{"formula": "lithium magnesium iron oxide (LiMgFeO3)", "sg": "Imm2", "xc": "r²SCAN+U", "volume of the unit cell (Z = 2) [Å³]": 108.5}
{"formula": "calcium dioxide", "sg": "Pnnm", "xc": "r2SCAN", "volume of the unit cell [Å³]": 74.40, "number of formula units Z": 2}
{"formula": "β-NbRu", "xc": "PBE", "volume of the unit cell [Å³]": 32.22, "number of atoms in the cell": 2, "volume per atom [Å³]": 16.11}
{"formula": "barium lanthanum aluminum oxide (BaLa3Al4O12)", "sg": "Im-3m", "xc": "r2SCAN", "volume of the unit cell [Å³]": 445.2, "number of formula units Z": 2}
{"formula": "lead monoselenide", "sg": "Cmcm", "xc": "rev-vdW-DF2", "volume of the unit cell [Å³]": 229.7, "number of atoms in the cell": 8}
{"formula": "Al2CuInO5", "sg": "P3m1", "xc": "r²SCAN+rVV10", "volume of the unit cell [Å³]": 94.05, "number of formula units Z": 1}
{"formula": "As2FeGaO8", "sg": "C2/m", "xc": "r²SCAN+U", "volume of the unit cell [Å³]": 273.8, "number of atoms in the cell": 24}
{"formula": "strontium calcium iridium germanide (SrCaIr4Ge4)", "sg": "Cmmm", "xc": "HSE06", "volume of the unit cell [Å³]": 366.8, "number of formula units Z": 2}
{"formula": "full-Heusler Ni2ScSn", "xc": "BEEF-vdW", "volume of the unit cell (Z = 4) [Å³]": 249.0}
{"formula": "Cu3Fe2O18Se6", "sg": "P2_1/c", "xc": "r²SCAN+U", "volume of the unit cell (Z = 2) [Å³]": 779.5}
{"formula": "PS3Zn", "sg": "C2/m", "xc": "r²SCAN+D3(BJ)", "volume of the unit cell (Z = 4) [Å³]": 391.4}
{"formula": "Pt-Mn compound PtMn3", "sg": "Pm-3m", "xc": "PBE", "remark": "not the ground state", "volume of the unit cell [Å³]": 48.47, "number of atoms in the cell": 4, "volume per atom [Å³]": 12.12}
{"formula": "orthorhombic calcium dichloride", "sg": "Pnnm", "xc": "vdW-DF3-opt2", "volume of the unit cell (Z = 2) [Å³]": 163.0, "volume per atom [Å³]": 27.16}
{"formula": "Mg5S4Se", "sg": "R3m", "xc": "PBEsol", "volume of the unit cell (hexagonal axes, 30 atoms) [Å³]": 696.7}
{"formula": "strontium carbonate", "sg": "Ama2", "xc": "PBE", "volume of the unit cell (20 atoms) [Å³]": 295.0}
{"formula": "Ge2SbScSe5", "sg": "P3m1", "xc": "rev-vdW-DF2", "volume of the unit cell [Å³]": 217.1, "number of atoms in the cell": 9}
{"formula": "niobium chromium germanide (NbCrGe)", "sg": "P-62m", "xc": "PET-OMAD-S (machine-learned potential)", "volume of the unit cell [Å³]": 128.9, "number of atoms in the cell": 9}
{"formula": "S3Se5Ta4", "sg": "Cm", "xc": "r²SCAN+D3(BJ)", "volume of the unit cell [Å³]": 511.3, "number of atoms in the cell": 24}
{"formula": "Sr2CuGeSi2", "sg": "Fmmm", "xc": "r2SCAN", "volume of the unit cell [Å³]": 1104, "number of formula units Z": 8}
{"formula": "germanium", "sg": "Ia-3", "xc": "r2SCAN", "volume of the unit cell [Å³]": 338.7, "number of atoms in the cell": 16}
{"formula": "GeLa4O18SiTi4", "sg": "Cm", "xc": "MACE-MPA-0 (machine-learned potential)", "volume of the unit cell [Å³]": 729.1, "number of formula units Z": 2}
{"formula": "barium manganese arsenide (BaMn2As4)", "sg": "Fddd", "xc": "PBE", "volume of the unit cell (56 atoms) [Å³]": 1244, "volume per atom [Å³]": 22.22}
{"formula": "barium chromium telluride (Ba2CrTe3)", "sg": "Pnma", "xc": "r²SCAN+rVV10", "volume of the unit cell [Å³]": 864.5, "number of formula units Z": 4, "volume per atom [Å³]": 36.02}
{"formula": "PKU-5 (Al4B6O15)", "xc": "r2SCAN", "volume of the unit cell (hexagonal axes) [Å³]": 734.2, "number of atoms in the cell": 75, "volume per atom [Å³]": 9.790}
{"formula": "Rb2NbSCl5", "sg": "P4mm", "xc": "r²SCANh", "volume of the unit cell [Å³]": 267.5, "number of formula units Z": 1}
{"formula": "hafnium zirconium nitride (Hf2ZrN)", "sg": "Cmmm", "xc": "PBEsol", "volume of the unit cell (8 atoms) [Å³]": 137.5}
{"formula": "lanthanum rhodium oxide", "sg": "R-3c", "xc": "r2SCAN", "volume of the unit cell (hexagonal axes, Z = 6) [Å³]": 371.7}
{"formula": "Pt2ZnSi2", "sg": "C2/m", "xc": "r2SCAN", "volume of the unit cell (10 atoms) [Å³]": 160.5}
{"formula": "BaO2STi", "sg": "P4/mmm", "xc": "PBEsol+U", "volume of the unit cell [Å³]": 80.70, "number of atoms in the cell": 5}
{"formula": "La-Rh-Cu-Bi compound La2Rh4CuBi3", "sg": "P-4m2", "xc": "r2SCAN", "volume of the unit cell [Å³]": 219.8, "number of formula units Z": 1, "volume per atom [Å³]": 21.98}
{"formula": "Pb3SeTe3Zn", "sg": "Cm", "xc": "HSE06", "volume of the unit cell (Z = 2) [Å³]": 533.3}
{"formula": "HfMoCSi", "sg": "R3m", "xc": "PBEsol", "volume of the unit cell (hexagonal axes) [Å³]": 167.6, "number of atoms in the cell": 12}